First-principles data

Q: What does r²SCAN give for Al<sub>2</sub>AuAgO<sub>4</sub> (space group P-6m2)?
A: The cell volume V (8 atoms) is 88.52 Å³.